Computed values

According to r²SCAN, NaGdS2 [R-3m] has an elastic constant (C11) of 110 GPa, an elastic constant (C12) of 28.7 GPa, an elastic constant (C13) of 23.9 GPa, an elastic constant (C33) of 67.1 GPa, an elastic constant (C44) of 26.1 GPa and an elastic constant (C14) of 3.8 GPa.

According to r²SCAN+U with spin–orbit coupling, strontium nickelate (SrNiO3) [P6_3mc, no. 186] has a undoped Seebeck coefficient (a, 900 K) of 376 μV/K and a undoped Seebeck coefficient (c, 900 K) of -281 μV/K.

According to r²SCAN+U, Ni2InGeO6 [P1, no. 1] has an energy above hull of 76 meV/atom and a density of 6.53 g/cm³.

At the r²SCAN+D3(BJ) level, a neutral palladium vacancy in La2Pd2Au3 [C2/m, no. 12] (28-atom host supercell) shows a density of states within about 0.4 eV of the Fermi level of 0.479 states/eV per atom.